tetragonal Ga1 N2 Y1 [P4̄m2, No. 115] was studied in PBE0, where its calculated minimum direct band gap equals 3.710 eV. monoclinic B2 Ba1 O5 Zn1 [C2, No. 5] was studied in DD-r2SCANH with spin-orbit coupling, where its Eg^dir − Eg (DD-r2SCANH) equals 0.46 eV. rhombohedral Fe2 O6 Tc1 Zn1 [R3, No. 146] was studied in r2SCAN, where its magnetization M equals 0.3 Bohr magnetons per atom. Within r2SCAN, tetragonal Cu2 K1 S2 [I4/mmm, No. 139] is found to have an average volume per atom of 19 Å3/atom.